Computed values

Lu2YLaO6 in P4/mmm | MACE-MPA-0 (machine-learned potential) | min. optical phonon freq. at Γ (imag. as negative): -224.7 1/cm
VZrC2 in P4/mmm | DFT-r2SCAN | min. optical phonon freq. at Γ (imag. as negative): -78.57 1/cm
rocksalt SrO in Fm-3m, under biaxial strain of -3% in the (001) plane | DFT-PBEsol | min. optical phonon freq. at Γ (imag. as negative): 133.6 1/cm
Cu2AgIr in P4/mmm | DFT-r2SCAN | min. optical phonon freq. at Γ (imag. as negative): 29.34 1/cm
rocksalt LaTe, under biaxial strain of -1.5% in the (111) plane | DFT-PBE | min. optical phonon freq. at Γ (imag. as negative): 144.7 1/cm
ZnMgSSe in P3m1, pressure: 1.5 GPa | DFT-PBEsol | min. optical phonon freq. at Γ (imag. as negative): 52.12 1/cm | orientation-averaged phonon thermal conductivity at room temperature: 10.40 W/(m·K) | phonon thermal conductivity κ_ph in the plane normal to c at room temperature: 10.90 W/(m·K) | lattice thermal conductivity in the c direction at room temperature: 9.400 W/(m·K) | mean phonon thermal conductivity κ_ph at room temperature, excluding phonon-isotope scattering: 10.99 W/(m·K)
tr3-CaSi2, +2.4% (0001) biaxial strain, out-of-plane dimension fixed | DFT-PBE | min. optical phonon freq. at Γ (imag. as negative): 154.2 1/cm
ZrAlC2 in R-3m | DFT-r2SCAN | min. optical phonon freq. at Γ (imag. as negative): 181.4 1/cm
RuMoTi2 in P4/mmm | DFT-r2SCAN | min. optical phonon freq. at Γ (imag. as negative): 147.7 1/cm
HfN in P63/mmc, on the lattice of NbN | DFT-PBEsol | min. optical phonon freq. at Γ (imag. as negative): 147.6 1/cm | phonon contribution to the basal-plane electrical resistivity at room temperature: 16.07 μΩ cm | phonon resistivity ρ_ph parallel to c at room temperature: 6.405 μΩ cm | electron-phonon coupling parameter: 0.373 | mean free path of electrons at room temperature: 10.04 nm [experimental value: unstrained HfN (cubic, Fm-3m): resistivity 33 μΩ cm (298 K); unstrained HfN (rock-salt, Fm-3m): resistivity 33 μΩ cm (bulk, approximate)]
rocksalt ScSe in Fm-3m, +2.4% [111] uniaxial strain, lateral dimensions fixed | DFT-PBE | min. optical phonon freq. at Γ (imag. as negative): 215.7 1/cm
alpha-Li2O, shear strain of +2.25% between the [001] and [110] directions | rigid-ion Morse (force field) | min. optical phonon freq. at Γ (imag. as negative): 480.8 1/cm
MoWCSi in P3m1 | DFT-r2SCAN | min. optical phonon freq. at Γ (imag. as negative): 168.5 1/cm | phonon contribution to the basal-plane electrical resistivity at room temperature: 31.82 μΩ cm | phonon resistivity ρ_ph parallel to c at room temperature: 14.97 μΩ cm | electron-phonon coupling parameter: 0.339 | mean free path of electrons at room temperature: 7.380 nm
L12 Pt3Y in Pm-3m | PET-OMat-S (machine-learned potential) | min. optical phonon freq. at Γ (imag. as negative): 110.0 1/cm
L10 AuCu in P4/mmm | DFT-PBEsol | min. optical phonon freq. at Γ (imag. as negative): 159.5 1/cm
Heusler NiCo2Ge in Fm-3m | DFT-PBEsol | min. optical phonon freq. at Γ (imag. as negative): 174.2 1/cm
CeLaH6 in R-3m | PET-OMat-S (machine-learned potential) | min. optical phonon freq. at Γ (imag. as negative): 68.64 1/cm
WVGe4 in P4/mmm | MACE-MPA-0 (machine-learned potential) | min. optical phonon freq. at Γ (imag. as negative): 104.8 1/cm
α-Ti in P63/mmc, -3.6% biaxial strain in the (0001) plane | PET-OMAD-S (machine-learned potential) | min. optical phonon freq. at Γ (imag. as negative): 92.02 1/cm
W2Ta in I4/mmm, at the lattice parameters of TaNi2 | EAM (force field) (remark: doubtful: it relaxed to a cell whose proportions differ from the given one's by over 8%) | min. optical phonon freq. at Γ (imag. as negative): 227.2 1/cm
zinc-blende ZnSe in F-43m, +2% biaxial strain in the (111) plane | Stillinger-Weber (force field) | min. optical phonon freq. at Γ (imag. as negative): 328.7 1/cm
normal spinel TiMg2O4 in Fd-3m | DFT-PBEsol | min. optical phonon freq. at Γ (imag. as negative): 197.0 1/cm | orientation-averaged phonon thermal conductivity at room temperature: 25.39 W/(m·K) | mean phonon thermal conductivity κ_ph at room temperature, excluding phonon-isotope scattering: 25.93 W/(m·K)
CdAu in P63/mmc, at the lattice parameters of AuSn | DFT-PBEsol | min. optical phonon freq. at Γ (imag. as negative): 75.94 1/cm | phonon contribution to the basal-plane electrical resistivity at room temperature: 6.093 μΩ cm | phonon resistivity ρ_ph parallel to c at room temperature: 6.781 μΩ cm | electron-phonon coupling parameter: 0.287 | mean free path of electrons at room temperature: 21.68 nm
CuAuRb2O4 in Amm2 | SevenNet-0 (machine-learned potential) | min. optical phonon freq. at Γ (imag. as negative): 53.74 1/cm